Computed values

[DFT-PBE] SnGeSe2 in No. 123: conventional cell volume = 101.4 Å³, number of formula units Z = 1
[DFT-PBEsol] GeC3 in No. 44: conventional cell volume = 137.5 Å³, number of atoms in the cell = 16
[r2SCAN+rVV10] CsRu2As2 in No. 139: conventional cell volume = 237.5 Å³, number of formula units Z = 2
[revPBE0] Cd3Mg3S5Te in No. 156: conventional cell volume = 311.1 Å³, number of formula units Z = 1
[DFT-r2SCAN] Ni2VS4 in No. 74: conventional cell volume (28 atoms) = 446.3 Å³
[MACE-MPA-0 (machine-learned potential)] CsInHf2O6 in No. 123: conventional cell volume = 145.2 Å³, number of atoms in the cell = 10
[DFT-r2SCAN] Co3Pt4Cu5 in No. 156: conventional cell volume (Z = 1) = 155.3 Å³
[DFT-PBEsol] Ta2VAlN2 in P4/nmm: conventional cell volume = 140.5 Å³, number of formula units Z = 2